Computed values

Compound & Space group & Case & Theory & Remark & Result & observed \\
\hline
F8 Sn1 Sr2 & C2/m, no. 12 & - & r²SCAN shifted to the HSE06 gap & - & refractive index at long wavelengths 1.44; electronic permittivity 2.08; refractive index at 589 nm 1.45; birefringence at long wavelengths 0.024; birefringence at 589 nm 0.025; Abbe number 94 & - \\
Br6 Li1 Pu1 Tl2 & P2₁/c, no. 14 & - & r²SCAN+U & - & formation energy -1.54 eV/atom & - \\
Ba3 O1 Te2 & Pnma, no. 62 & T = 300 K & r²SCAN+rVV10 & - & lattice thermal conductivity (a) 0.93 W/(m K); lattice thermal conductivity (b) 1.8 W/(m K); lattice thermal conductivity (c) 0.84 W/(m K) & - \\
Ac1 Cr1 O4 & P2₁/c, no. 14 & - & r²SCAN+U & - & largest atomic moment 0.77 μB; magnetisation 0.13 T; lead of parallel spins over the best other order 1 meV per magnetic atom & - \\
N8 Np3 Pa1 Sr4 & R3̄m, no. 166 & - & r²SCAN & - & nearest neighbours (Pa–N) 2.36 Å; nearest neighbours (Np–N) 2.39 Å; nearest neighbours (Sr–N) 2.70 Å & - \\
In1 N1 Y3 & Pm3̄m, no. 221 & (2 1 1) slab & r²SCAN & - & surface energy 1.44 J/m2 & - \\
Ba3 S7 Sn2 & P2₁/c, no. 14 & - & r²SCAN+rVV10 & - & energy above hull 9 meV/atom; cohesive energy 4.49 eV/atom; density 4.20 g/cm³; formation energy with spin-orbit coupling -1.556 eV/atom & density = 4.21 g/cm³ (monoclinic, X-ray diffraction) \\
Al1 Mo2 V1 & Ama2, no. 40 & - & r²SCAN & - & shear modulus 115 GPa; Young's modulus 293 GPa; Poisson ratio 0.28; density 7.66 g/cm³; hydrostatic bulk modulus 217 GPa; universal anisotropy index 0.19 & - \\
cubic diamond (C) & - & Al–O defect pair (Al_C–O_C) & HSE06 & - & transition level above valence band (+1/0) 1.02 eV; transition level below conduction band (+1/0) 4.28 eV; transition level above valence band (0/-1) 2.97 eV; transition level below conduction band (0/-1) 2.33 eV; transition level above valence band (-1/-2) 4.65 eV; transition level below conduction band (-1/-2) 0.66 eV & - \\
B2 N1 P1 & Pmn2₁, no. 31 & - & GFN1-xTB (tight binding) & - & bulk modulus 230 GPa & - \\
single-layer h-BN on an Al(100) electrode & - & - & r²SCAN+rVV10 with HSE06 band edges & - & electron barrier 2.96 eV; hole barrier 2.661 eV & - \\
Ruddlesden–Popper Sr₃V₂O₇ & I4/mmm, no. 139 & V 2p core level, reference: vanadium, in space group 229 & r²SCAN & - & binding energy from the Fermi level 512.92 eV; binding energy shift 0.82 eV; initial state part of the shift 2.26 eV; screening part of the shift -1.44 eV & - \\
Ru1 S1 Sb1 & P2₁/c, no. 14 & - & a thermal average over PBEsol's bands (fitted to HSE06's, with spin-orbit coupling) & - & electrons' conductivity mass on HSE06's bands 1.887 mₑ; holes' conductivity mass on HSE06's bands 0.630 mₑ & - \\
TbZn(110) grown on SrF₂(111) & - & - & r²SCAN+rVV10 & this method failed a lab check: work of separation & work of separation 0.81 J/m² & - \\
YMg2Si2 & P-3m1 & - & r²SCAN & - & volume 22.7 Å³/atom & - \\
V1 W3 & Cmmm, no. 65 & - & PBEsol & - & bulk modulus 290 GPa & - \\